DFT results

Crystal	Symmetry	Theory	Hydrogen adatom adsorption energy E_ad predicted by an ML potential on its own relaxed structure [eV]	Sulfur adatom adsorption energy E_ad predicted by an ML potential on its own relaxed structure [eV]	ΔE_ads(H*) − ΔE_ads(S*) (MLFF energies, MLFF-optimised structures) [eV]
Ir₃In₃B(11-20) surface	P-62m, no. 189	PET-MAD, on a structure that it relaxed and DFT didn't	-0.64	-1.48	0.84